monoclinic PaCaBa2O6 (No. 14); r2SCAN meta-GGA; N(EF) including spin-orbit coupling 0.62 per eV per atom
tetragonal TaZr4N4 (No. 87); r2SCAN meta-GGA; N(EF) including spin-orbit coupling 0.28 per eV per atom; E_coh (SOC) 7.11 eV per atom
cubic AuTlFr2Cl6 (No. 225); r2SCAN+rVV10; N(EF) including spin-orbit coupling 0.28 per eV per atom
hexagonal PdBaSb (No. 187); r2SCAN+rVV10; N(EF) including spin-orbit coupling 0.59 per eV per atom